Simulation summary

Pb4GeSe3Te2 (R3m) by PET-OMat-S (machine-learned potential) -> cell volume V (hexagonal axes) 920.7 Å³, number of formula units Z 3, volume per atom 30.69 Å³
Zn2PSb3 (Cmc21, #36) by DFT-PBEsol -> unit-cell volume 645.9 Å³, number of formula units Z 4, volume per atom 26.91 Å³
MoTaC2 (P-3m1, #164) by DFT-PBEsol -> cell volume 43.47 Å³, number of atoms in the cell 4
TaNbWMn (Imm2) by DFT-PBEsol -> unit cell volume 122.4 Å³, number of atoms in the cell 8
HfZrSe3Te (P3m1, #156) by DFT (LDA) -> cell volume 146.1 Å³, number of formula units Z 1, volume per atom 24.35 Å³
La2Pt (P4/mmm, #123) by DFT-r2SCAN -> unit-cell volume 103.2 Å³, number of formula units Z 1
beta-brass (CuZn) (Pm-3m) by AM05 -> conventional cell volume (Z = 1) 24.60 Å³
Ir5Pt (Cmmm) by SevenNet-0 (machine-learned potential) -> cell volume V (Z = 2) 177.7 Å³